{"compound": "Hf4Zr2FeAs2", "space_group": "Amm2", "system": "-2% uniaxial strain along [010]", "method": "MACE-MPA-0 (machine-learned potential)", "mean atomic volume [Å³ per atom]": 18.7}
{"compound": "BSi2As", "space_group": "I-42d, no. 122", "system": "-0.5% (100) biaxial strain", "method": "LDA", "frequency of the lowest Γ-point optical mode (negative values denote imaginary frequencies) [cm-1]": 148.4}
{"compound": "CeFe2Al10", "space_group": "Cmcm, no. 63", "method": "r2SCAN", "mean energy for a set of vacant lattice sites [eV]": 1.37}
{"compound": "GaAlSb2", "space_group": "P-4m2, no. 115", "method": "r2SCAN+rVV10 shifted to the HSE06 gap", "ordinary index no at 589 nm (E ⊥ c)": 4.20, "refractive index along the c axis at 589 nm": 4.23}
{"compound": "Ca2Ni3O8", "space_group": "C2/m", "method": "GW (G₀W₀@r2SCAN)", "calculated E_gap [eV]": 2.00}
{"compound": "NaLi3SiO4", "space_group": "I41/a, no. 88", "method": "r2SCAN shifted to the HSE06 gap", "static refractive index n(0)": 1.56, "electronic contribution to the dielectric constant": 2.44, "optical constant n at 589 nm": 1.58, "optical birefringence (λ → ∞)": 0.008, "birefringence Δn at 589 nm": 0.008, "Abbe value": 66}
{"compound": "KB3O5", "space_group": "P21/c, no. 14", "method": "AM05", "mean atomic volume [Å³ per atom]": 12.4}
{"compound": "Ti2Pd2GaSb", "space_group": "Pmm2", "method": "PBEsol", "remark": "doubtful: it relaxed to a cell whose proportions differ from the given one's by over 8%", "energy relative to the ordered I-42d structure [meV per atom]": 14.63}
{"compound": "film of Ni(111) (Fm-3m) on CaMg2As2(0001) (P-3m1)", "method": "r2SCAN+rVV10", "remark": "this method failed a lab check: work of separation", "work of separation W_sep [J/m²]": 1.57}
{"compound": "Ti3Co2Ni", "space_group": "P4/mmm, no. 123", "method": "r2SCAN", "intensity reflection coefficient at 450 nm [%]": 52, "intensity reflection coefficient at 550 nm [%]": 45, "intensity reflection coefficient at 633 nm [%]": 42, "intensity reflection coefficient at 650 nm [%]": 42}
{"compound": "C16H8F8I4S2", "space_group": "P-1", "method": "r2SCAN+rVV10", "number of electrons in occupied 5p states per I atom": 4.8, "centroid of the occupied I 5p PDOS (E_VBM = 0) [eV]": -1.74, "number of electrons in occupied 2p states per F atom": 5.2, "centroid of the occupied F 2p PDOS (E_VBM = 0) [eV]": -6.33}
{"compound": "In2CrSe4", "space_group": "Imma, no. 74", "method": "r2SCAN+rVV10", "remark": "metallic, and in good metals electrons carry most of the heat", "Pugh's ratio B/G": 3.90, "P-wave velocity VP [km s⁻¹]": 3.84, "transverse speed of sound [km s⁻¹]": 1.68, "mean sound velocity vm [km s⁻¹]": 1.89, "Debye temperature [K]": 193, "minimum lattice thermal conductivity [W/(m K)]": 0.47}
{"compound": "film of Ba2CaWO6(101) (I4/m) on GeSb2Te4(0001) (R-3m)", "method": "r2SCAN+rVV10", "work of separation W_sep [J/m²]": 0.40, "shortest film–substrate distance [Å]": 3.13, "dipole-induced potential shift at the interface [eV]": -1.22}
{"compound": "Cu5InTe4", "space_group": "Cm", "method": "r2SCAN+rVV10", "magnetic moment [μ_B/atom]": 0.00}
{"compound": "HoMoB4", "space_group": "Pbam", "system": "Al on B's site, site 4h at 0.21 0.81 0.5, in the growth that favours it most", "method": "r2SCAN with HSE06 band edges", "formation energy at the VBM for charge state +2 [eV]": 3.25, "formation energy at the VBM for charge state +1 [eV]": 2.68, "formation energy at the VBM for charge state 0 [eV]": 2.35}
{"compound": "α-V2O5", "space_group": "Pmmn", "system": "-1% biaxial strain in the (001) plane", "method": "r2SCAN", "ΔE vs. the undeformed cell [meV per atom]": 2.185, "mean in-plane normal stress in the tension-positive convention [GPa]": -2.759}
{"compound": "Ir2Co3PtAl2", "space_group": "Pmmm, no. 47", "method": "HISS", "electronic density of states near the Fermi level (within about 0.2 eV) [states/eV per atom]": 0.225, "spin polarization around the Fermi energy [%]": -20.82, "maximum local spin moment [μ_B]": 2.188}
{"compound": "CsAlBr4", "space_group": "Pnma, no. 62", "system": "conduction electrons", "method": "HSE06 + spin-orbit coupling", "thermopower S with 1e+18 carriers/cm³ at 600 K [μV K⁻¹]": -457, "thermopower S with 1e+19 carriers/cm³ at 600 K [μV K⁻¹]": -263, "thermopower S with 1e+20 carriers/cm³ at 600 K [μV K⁻¹]": -101}
{"compound": "Ca4Ni2RuC5", "space_group": "C2/m, no. 12", "method": "r2SCAN", "magnetic moment [μ_B/atom]": 0.02}
{"compound": "CsBrF6", "space_group": "R-3m", "system": "-1.5% uniaxial strain along [0001]", "method": "HSE06", "calculated Eg (direct) [eV]": 5.358, "ΔE vs. the undeformed cell [meV per atom]": 0.999, "uniaxial stress (+ tensile, − compressive) [GPa]": -0.177}
{"compound": "Mg3Au2Al", "space_group": "Ibam, no. 72", "method": "r2SCAN", "CIELAB lightness": 88, "a* coordinate in CIELAB color space": 4, "colour coordinate b*": 4, "chroma C*": 6}
{"compound": "tetragonal SrWO4", "system": "at the r2SCAN geometry", "method": "evGW0", "calculated direct gap Eg^dir [eV]": 7.44}
{"compound": "Bi2O2Se", "space_group": "I4/mmm, no. 139", "system": "conduction electrons", "method": "PBEsol on HSE06 bands + spin-orbit coupling", "remark": "The power factor isn't converged with the carriers' mesh of wavevectors", "total DOS mass md* at T = 300 K [m_e]": 0.22, "300 K effective density of states of the band [×10¹⁹ per cm³]": 0.25, "modelled thermopower at 300 K for a carrier density of 1 × 10¹⁸ cm⁻³ [μV K⁻¹]": -260, "modeled (S²σ)_max at 300 K [μW/(cm K²)]": 4.3, "electronic contribution to the dielectric constant": 11.1, "phonon cutoff energy [meV]": 62}
{"compound": "(0001)-oriented BiScMoO6 surface", "space_group": "P-31c, no. 163", "system": "outermost layer a half layer of Bi, subsurface 3 O, from the bulk band edges", "method": "r2SCAN", "surface electron affinity [eV]": 3.90}
{"compound": "C18H16", "space_group": "C2/c, no. 15", "method": "r2SCAN + spin-orbit coupling", "band gap Eg including spin-orbit coupling (r2SCAN) [eV]": 2.35}
{"compound": "Sc3Pt2Zn", "space_group": "P-3m1, no. 164", "method": "r2SCAN", "mean atomic volume [Å³ per atom]": 17.9}
{"compound": "nevskite (BiSe)", "space_group": "P-3m1", "method": "HSE06 + spin-orbit coupling", "undoped electrical conductivity over relaxation time along the a axis at 300 K [×10¹⁸ per Ω m s]": 13, "undoped electrical conductivity over relaxation time along the a axis at 600 K [×10¹⁸ per Ω m s]": 20, "undoped electrical conductivity over relaxation time along the a axis at 900 K [×10¹⁸ per Ω m s]": 26}
{"compound": "Ti7Rh", "space_group": "Immm, no. 71", "method": "r2SCAN", "magnetic moment [μ_B/atom]": 0.00}
{"compound": "Pd4Pt5", "space_group": "Immm, no. 71", "method": "r2SCAN", "⟨V_Bader⟩(Pd) [Å3]": 14.2, "⟨V_Bader⟩(Pt) [Å3]": 15.8}
{"compound": "BaAs2O4", "space_group": "R-3m, no. 166", "method": "rev-vdW-DF2", "electron effective mass m* [m_e]": 1.85}
{"compound": "Mg2HgTe3", "space_group": "Cc, no. 9", "system": "tellurium vacancy, 4a site at (0.37, 0.09, 0.12)", "method": "DD-RSH-CAM", "remark": "further charges may be stable", "charge-state transition level (+2/0) referenced to the VBM [eV]": 1.30, "charge-state transition level (+2/0) under the CBM [eV]": 1.26}
{"compound": "YScO2", "space_group": "R-3m, no. 166", "method": "r2SCAN", "principal EFG component Vzz at the O site [×10²¹ V/m²]": -1.78, "EFG asymmetry parameter η at the O site": 0.00, "absolute value of eQV_zz/h at the oxygen nucleus [MHz]": 1.10, "highest NQR transition frequency for O [MHz]": 0.331}